Calculated properties

According to N12, ZnMg4Se5 (space group R-3m) has a median ħω of optical transitions of 5.101 eV.
According to DFT (r2SCAN), TiGeO4 (space group C2/m) (C2/m order with 25% unlike pairs) has a median ħω of optical transitions of 7.427 eV.